At the BSE on r2SCAN level, zinc-blende ZnS (F-43m) shows a linear dichroism in S K-edge XAS of 0.00 Mb and a Bethe-Salpeter exciton binding energy E$_{b}$ of the first S 1s absorption peak of -1.1 eV.